With r2SCAN, we obtain for Ca₃LaN₃ (calcium lanthanum nitride) in Pm-3m a unit-cell volume (7 atoms) of 129.8 Å³.
Calculations on the Fe-Co-Ni compound FeCo₂Ni₂ in R3m with MEAM (force field) yield a unit-cell volume (hexagonal axes, 15 atoms) of 167.7 Å³.
With r2SCAN, we obtain for Zr₃NbO (zirconium niobium oxide) in Pm-3m a unit-cell volume (5 atoms) of 90.35 Å³ and a volume per atom of 18.07 Å³.
Calculations on Rb₃LiS₂ (rubidium lithium sulfide) in P2₁/m with r2SCAN yield a unit-cell volume of 368.9 Å³ and a number of formula units Z of 2.
Calculations on HfZrSn₂Se₈ (hafnium zirconium tin selenide) in I-4m2 with LDA yield a unit-cell volume of 635.7 Å³ and a number of formula units Z of 2.
With PBEsol, we obtain for ordered Hf₀.₅Zr₀.₅N in P-6m2 a unit-cell volume (4 atoms) of 46.40 Å³.
With rVV10, we obtain for ordered InTe₀.₁₂₅S₀.₂₅Se₀.₆₂₅ in Pm a unit-cell volume of 490.3 Å³, a number of atoms in the cell of 16 and a volume per atom of 30.64 Å³.
With r2SCAN, we obtain for CaGd₃Y₄N₈ (calcium gadolinium yttrium nitride) in I4/mmm a unit-cell volume (Z = 2) of 478.7 Å³.
Calculations on Cu₃ScAl₂O₆ (copper scandium aluminum oxide) in C2/m with PET-OMAD-S (machine-learned potential) yield a unit-cell volume (24 atoms) of 257.9 Å³ and a volume per atom of 10.75 Å³.
With PBEsol, we obtain for the Li-Mg-Pd-Pb compound LiMgPdPb in F-43m a unit-cell volume (16 atoms) of 283.6 Å³ and a volume per atom of 17.72 Å³.
Calculations on Pb₆Se₅ (lead selenide) in C2/m with r2SCAN+rVV10 yield a unit-cell volume (Z = 2) of 657.1 Å³.
With r2SCAN+U, we obtain for K4Mn3F12 in I4/mmm a unit-cell volume (38 atoms) of 563.2 Å³.